Computed values

DFT-r2SCAN run on Sc₃PtGa₂ (P4/mmm) finished: reflectivity at 450 nm = 50 %, reflectivity at 550 nm = 55 %, reflectivity at 633 nm = 58 %, reflectivity at 650 nm = 59 %
DFT-r2SCAN run on Fe₄CoRhSi₂ (P4̄m2) finished: reflectivity at 450 nm = 54 %, reflectivity at 550 nm = 57 %, reflectivity at 633 nm = 61 %, reflectivity at 650 nm = 61 %
DFT-r2SCAN run on Sc3Ni8Zn (R3m) finished: reflectivity at 450 nm = 54 %, reflectivity at 550 nm = 58 %, reflectivity at 633 nm = 66 %, reflectivity at 650 nm = 68 %
DFT-r2SCAN run on Sr4Ca4Mg (I4/mmm) finished: reflectivity at 450 nm = 59 %, reflectivity at 550 nm = 75 %, reflectivity at 633 nm = 75 %, reflectivity at 650 nm = 75 %
DFT-r2SCAN run on Zr₂RhSi (Amm2) finished: reflectivity at 450 nm = 49 %, reflectivity at 550 nm = 56 %, reflectivity at 633 nm = 58 %, reflectivity at 650 nm = 59 %
DFT-r2SCAN run on SrCaLa2 (R3m) finished: reflectivity at 450 nm = 60 %, reflectivity at 550 nm = 59 %, reflectivity at 633 nm = 60 %, reflectivity at 650 nm = 61 %
DFT-r2SCAN run on BaBi₂O₅ (Cmcm) finished: reflectivity at 450 nm = 17 %, reflectivity at 550 nm = 18 %, reflectivity at 633 nm = 31 %, reflectivity at 650 nm = 32 %
DFT-r2SCAN run on Ag₇Ga (Fm3̄m) finished: reflectivity at 450 nm = 81 %, reflectivity at 550 nm = 83 %, reflectivity at 633 nm = 85 %, reflectivity at 650 nm = 85 %
DFT-r2SCAN run on Hf₅Ru₄Ir (P4/mmm) finished: reflectivity at 450 nm = 44 %, reflectivity at 550 nm = 46 %, reflectivity at 633 nm = 51 %, reflectivity at 650 nm = 52 %
DFT-r2SCAN run on LaScAgZn (F4̄3m) finished: reflectivity at 450 nm = 43 %, reflectivity at 550 nm = 38 %, reflectivity at 633 nm = 51 %, reflectivity at 650 nm = 55 %
DFT-r2SCAN run on BaRh2Ga5 (Immm) finished: reflectivity at 450 nm = 48 %, reflectivity at 550 nm = 57 %, reflectivity at 633 nm = 60 %, reflectivity at 650 nm = 61 %
r²SCAN+U run on Sr3Fe2GaO9 (P-3m1) finished: reflectivity at 450 nm = 26 %, reflectivity at 550 nm = 19 %, reflectivity at 633 nm = 21 %, reflectivity at 650 nm = 21 %
DFT-r2SCAN run on Zr₂MoGa (P4/mmm) finished: reflectivity at 450 nm = 55 %, reflectivity at 550 nm = 54 %, reflectivity at 633 nm = 55 %, reflectivity at 650 nm = 54 %
DFT-r2SCAN run on CuAu4Al3 (I4/mmm) finished: reflectivity at 450 nm = 72 %, reflectivity at 550 nm = 73 %, reflectivity at 633 nm = 71 %, reflectivity at 650 nm = 72 %
DFT-r2SCAN run on Hf4ZnInC2 (P-6m2) finished: reflectivity at 450 nm = 41 %, reflectivity at 550 nm = 39 %, reflectivity at 633 nm = 48 %, reflectivity at 650 nm = 50 %
DFT-r2SCAN run on Pd3InAl2 (P4/mmm) finished: reflectivity at 450 nm = 38 %, reflectivity at 550 nm = 38 %, reflectivity at 633 nm = 67 %, reflectivity at 650 nm = 73 %